{"compound": "Be1 Li1 N1", "space_group": "P2₁/c, No. 14", "system": "Al_Be defect", "method": "r²SCAN with HSE06 band edges", "(+1/0) defect level above the top of the valence band [eV]": 2.93, "donor ionization energy (+1/0) [eV]": 0.97, "acceptor ionization energy (0/-1) [eV]": 3.43, "(0/-1) defect level below the bottom of the conduction band [eV]": 0.47}